Computed values

When In2TeS2 (space group I41md, #109) (pair: S Te) is calculated with a learned potential, in random cells that it relaxed and DFT didn't, the chemical ordering energy from an ML potential on its own optimized structures, without DFT reoptimization is 53 meV per atom.